Calculations on Ni9AlSn2 (I4/mmm) (I4/mmm order with 56% unlike pairs) with GAM (remark: doubtful: it includes the strain energy of another functional's geometry) yield a total energy with respect to the P4/mmm-ordered phase of 3.852 meV atom⁻¹.
With HISS, we obtain for ZrNbZn6 (Cmmm, #65) (Cmmm-type ordering) (remark: doubtful: it includes the strain energy of another functional's geometry) a total energy with respect to the P4/mmm-ordered phase of 0.755 meV atom⁻¹.